Simulation summary

crystal & space group & theory & result \\
\hline
MgZn2O3 & P3m1 & DFT (LDA) & unit cell volume 68.69 Å³; number of formula units Z 1 \\
LuH3O3 & P63 & DFT-PBEsol & unit cell volume 112.0 Å³; number of formula units Z 2 \\
CuAlCl4 & P-42c & DFT-r2SCAN & unit cell volume (12 atoms) 295.6 Å³; volume per atom 24.63 Å³ \\
Cs2AgAuBr2Cl4 & Fmmm & MACE-MPA-0 (machine-learned potential) & unit cell volume (40 atoms) 1347 Å³ \\
TiTaGe2 & Pmm2 & MACE-MPA-0 (machine-learned potential) & unit cell volume (4 atoms) 65.52 Å³ \\
VW3Si4 & Pmm2 & PET-OMAD-S (machine-learned potential) & unit cell volume (8 atoms) 113.7 Å³ \\
Hf2SiGe & Pmmm & DFT-PBE & unit cell volume 73.90 Å³; number of atoms in the cell 4 \\
Ga2AlAsSb2 & P3m1 & DFT-r2SCAN & unit cell volume 162.1 Å³; number of formula units Z 1 \\
Pt2CuAl3 & P-3m1 & DFT-PBEsol & unit cell volume (Z = 1) 83.24 Å³ \\
Au3Cu2 & R-3m & DFT-PBEsol & unit cell volume (hexagonal axes, Z = 3) 225.8 Å³; volume per atom 15.05 Å³ \\
Ag2ScGe & P4/mmm & MS0 & unit cell volume (4 atoms) 71.62 Å³; volume per atom 17.90 Å³ \\
LaOsC2 & Amm2 & DFT-r2SCAN & unit cell volume (Z = 2) 123.5 Å³; volume per atom 15.44 Å³ \\